Simulation summary

| formula | symmetry | method | result |
|---|---|---|---|
| LaZn4Pd | F-43m | HISS | unit cell volume 431.6 Å³; number of atoms in the cell 24 |
| Au4HgTl2 | R-3m | DFT (PBEsol) | unit cell volume (hexagonal axes) 451.7 Å³; number of formula units Z 3 |
| hcp cobalt | - | DFT (PBEsol) | unit cell volume 20.66 Å³; number of atoms in the cell 2 |
| NbB4 | P63/mmc | DFT (PBEsol) | unit cell volume 86.55 Å³; number of atoms in the cell 10; volume per atom 8.655 Å³ |
| LiV2O4 | C2/m | r²SCAN+U | unit cell volume 294.3 Å³; number of formula units Z 4; volume per atom 10.51 Å³ |
| Li2MgS2 | P3m1 | hybrid DFT (HSE06) | unit cell volume (5 atoms) 88.10 Å³ |
| Nb2Mn | P42/mnm | DFT (r2SCAN) | unit cell volume 498.0 Å³; number of formula units Z 10; volume per atom 16.60 Å³ |
| RuNiZnGa | F-43m | LAK | unit cell volume 211.8 Å³; number of atoms in the cell 16 |
| Li3Ti3VPt4In4 | R3m | r²SCAN+rVV10 | unit cell volume (hexagonal axes) 737.6 Å³; number of formula units Z 3 |
| GeSc2TeS3 | Imm2 | DFT (LDA) | unit cell volume (Z = 2) 296.5 Å³ |
| Mg4Cd6Se3STe6 | C2 | DFT (PBEsol) | unit cell volume 1239 Å³; number of atoms in the cell 40 |
| Hf2Au2In | P42/mnm | DFT (r2SCAN) | unit cell volume 397.7 Å³; number of atoms in the cell 20; volume per atom 19.88 Å³ |
| potassium hexachloroplumbate (K2PbCl6) | P-31m | r²SCAN+rVV10 | unit cell volume 283.1 Å³; number of atoms in the cell 9 |
| Cs2CaBrClI2 | Immm | r²SCAN+D3(BJ) | unit cell volume 589.1 Å³; number of formula units Z 2 |
| Ca2Zn5Si | Cmcm | DFT (r2SCAN) | unit cell volume (32 atoms) 607.0 Å³; volume per atom 18.97 Å³ |
| Ta6Al7 | R-3m | DFT (r2SCAN) | unit cell volume (hexagonal axes) 626.4 Å³; number of formula units Z 3; volume per atom 16.06 Å³ |
| L12 Cu3Pt | - | DFT (PBE) | unit cell volume 51.89 Å³; number of formula units Z 1 |
| MgAu2Zn2Ga2 | C2/m | DFT (r2SCAN) | unit cell volume (Z = 2) 241.1 Å³ |
| HfCo4Ga3 | I4/mmm | PET-OMat-S (machine-learned potential) | unit cell volume (16 atoms) 205.4 Å³ |
| W3MoGeSi7 | Cm | SevenNet-l3i5 (machine-learned potential) | unit cell volume 334.2 Å³; number of formula units Z 2 |
| Fe3Al4 | C2/m | DFT (r2SCAN) | unit cell volume 563.2 Å³; number of formula units Z 6 |
| CoMg4 | Pm-3m | DFT (PBEsol) | unit cell volume 109.1 Å³; number of atoms in the cell 5 |
| Ba2Cu2STeSe | Cm | r²SCAN+D3(BJ)-ATM | unit cell volume 359.3 Å³; number of atoms in the cell 14 |
| Ga5PAsSb3 | R3m | HSE12+SOC | unit cell volume (hexagonal axes) 772.8 Å³; number of formula units Z 3 |